We ran r2SCAN+rVV10 on SrTeSe3 [Pnma] and found that its effective hole mass parallel to b is 0.23 m_e, its a-axis hole mass m_h,a is 0.48 m_e and its m_h* along c is 1.1 m_e. When PbSn3Br8 [R-3m] is calculated with r2SCAN+rVV10, the hole effective mass m_h* in the (001) plane is 1.4 m_e and the m_h* along c is 1.5 m_e. We ran r²SCAN on K3CrRh2Se6 [C2/m] and found that its hole eff. mass (16° from a) is 0.95 m_e, its effective hole mass parallel to b is 1.6 m_e and its m* of holes at 16° from the normal to (001) is 3.7 m_e. When RhTe6Cl3 [R-3c] is calculated with r2SCAN+rVV10, the hole effective mass m_h* in the (001) plane is 0.56 m_e and the m_h* along c is 0.87 m_e. When C20H14ClN [P-1] is calculated with r2SCAN+rVV10, the effective mass of holes at an angle of 28° to [101] is 6.4 m_e and the effective mass of holes at an angle of 21° to [10−1] is 13 m_e. When La2Hf2O5Te2 [I4/mmm] is calculated with r2SCAN+rVV10, the hole effective mass m_h* in the (001) plane is 0.38 m_e. We ran r2SCAN+rVV10 on C10H18O5 [C2] and found that its effective hole mass parallel to b is 40 m_e. We ran r2SCAN+rVV10 on Na3CdIn3Cl8 [R-3m] and found that its hole effective mass m_h* in the (001) plane is 5.0 m_e and its m_h* along c is 0.64 m_e. We ran r²SCAN on juangodoyite Na2Cu(CO3)2 [P21/c] and found that its effective hole mass parallel to b is 2.4 m_e, its effective mass of holes at an angle of 7° to [101] is 3.4 m_e and its effective mass of holes at an angle of 12° to [10−1] is 6.2 m_e. We ran r²SCAN on TlMgPuO6 [P42nm] and found that its hole effective mass m_h* in the (001) plane is 3.7 m_e and its m_h* along c is 3.9 m_e. We ran r2SCAN+U on Cs6Ni5F16 [Cmce] and found that its a-axis hole mass m_h,a is 23 m_e. When Cu3Mo2O9 [P-1] is calculated with r²SCAN, the m* of holes at 32° from the normal to (001) is 6.3 m_e and the hole eff. mass (28° from a) is 37 m_e.